Task: estimate the r²SCAN+U result for Cl6LiPbU [P-31c].
Answer: other spins edge below the valence band top 2.48 eV and other spins edge above the conduction band bottom 0.20 eV

Task: estimate the r²SCAN+D3(BJ) result for SbP5 [Cm] (-1.5% biaxial strain in the (001) plane).
Answer: density of states within about 0.2 eV of the Fermi level 0.076 states/eV per atom, energy relative to the unstrained cell 3.788 meV/atom and mean in-plane stress, positive in tension -1.933 GPa

Task: estimate the r²SCAN + spin-orbit coupling result for electron carriers in AlO4V [P63mc].
Answer: Seebeck coefficient at 900 K (doping 1e+18 per cm³) -828 μV/K, Seebeck coefficient at 900 K (doping 1e+19 per cm³) -629 μV/K, Seebeck coefficient at 900 K (doping 1e+20 per cm³) -431 μV/K and Seebeck coefficient at 900 K (doping 1e+21 per cm³) -233 μV/K

Task: estimate the optPBE-vdW result for a (110) film of La3Zn2Al (about 13 Å thick, with In for the outermost Al).
Answer: density of states within about 0.2 eV of the Fermi level 0.873 states/eV per atom

Q: What does DFT-r2SCAN give for N4Sc4Zr [R-3m]?
A: The volume is 13.1 Å³ per atom.

Q: What does DFT-r2SCAN give for a dilute solid solution of palladium in D03 AlCu3 (remark: it replaces Cu; with a chemical potential of -0.06 eV for the replaced atom)?
A: The heat of solution from its element is -0.92 eV.

Task: estimate the r²SCAN+rVV10 result for a stannite Cu2SiTe4Zn(110) slab [I-42m] (top layer a half layer of Cu2Te2, then ZnSiTe2).
Answer: calculated gap at face 0.50 eV

Task: estimate the BEEF-vdW result for CrPt6V [P4/mmm].
Answer: magnetic moment 0.50 μB per atom